{"formula": "Cr2S3 (chromium sulfide)", "sg": "C2/m", "xc": "r2SCAN", "volume of the conventional unit cell [Å³]": 353.0, "number of formula units Z": 4}
{"formula": "simple cubic Sb", "xc": "r2SCAN", "volume of the conventional unit cell [Å³]": 29.62, "number of atoms in the cell": 1, "volume per atom [Å³]": 29.62}
{"formula": "chalcopyrite AgGaSe2", "sg": "I-42d", "xc": "PBEsol", "volume of the conventional unit cell [Å³]": 388.6, "number of atoms in the cell": 16}
{"formula": "KLa(CO3)2", "sg": "Pmc21", "xc": "PBE", "volume of the conventional unit cell (Z = 2) [Å³]": 284.2, "volume per atom [Å³]": 14.21}
{"formula": "AlInGa2S6", "sg": "R3", "xc": "PBE+D3(BJ)", "volume of the conventional unit cell (hexagonal axes) [Å³]": 563.8, "number of formula units Z": 3}
{"formula": "NbTi3Si2Ge2", "sg": "Pm", "xc": "r2SCAN", "volume of the conventional unit cell [Å³]": 124.0, "number of atoms in the cell": 8}
{"formula": "Ba2Pt4Sn3Bi intermetallic", "sg": "P-4m2", "xc": "LDA", "volume of the conventional unit cell (10 atoms) [Å³]": 237.1}
{"formula": "In2Al4N3Sb3", "sg": "P3m1", "xc": "HISS", "volume of the conventional unit cell [Å³]": 242.3, "number of atoms in the cell": 12}
{"formula": "Sn2Ge3Se5", "sg": "C2/m", "xc": "PBEsol", "volume of the conventional unit cell [Å³]": 466.8, "number of formula units Z": 2, "volume per atom [Å³]": 23.34}
{"formula": "Ag2AuTlTiSe4", "sg": "P-42m", "xc": "mBEEF", "volume of the conventional unit cell [Å³]": 257.1, "number of formula units Z": 1}
{"formula": "Cr2S3Se", "sg": "P3m1", "xc": "rev-vdW-DF2", "volume of the conventional unit cell [Å³]": 101.0, "number of formula units Z": 1, "volume per atom [Å³]": 16.83}
{"formula": "Ba3ScAlO6", "sg": "Cmmm", "xc": "SevenNet-l3i5 (machine-learned potential)", "volume of the conventional unit cell [Å³]": 713.8, "number of formula units Z": 4}
{"formula": "Gd2CuO4 (gadolinium copper oxide)", "sg": "I4/mmm", "xc": "MACE-MPA-0 (machine-learned potential)", "volume of the conventional unit cell (Z = 2) [Å³]": 182.2, "volume per atom [Å³]": 13.02}
{"formula": "CaFeMo2O8", "sg": "P2/c", "xc": "r2SCAN+U", "volume of the conventional unit cell [Å³]": 283.9, "number of atoms in the cell": 24, "volume per atom [Å³]": 11.83}
{"formula": "LiSrAl3N4 (lithium strontium aluminum nitride)", "sg": "P-1", "xc": "optB88-vdW", "volume of the conventional unit cell (Z = 4) [Å³]": 418.0}
{"formula": "IrO2", "sg": "P42/mnm", "xc": "RPBE", "volume of the conventional unit cell (6 atoms) [Å³]": 66.54}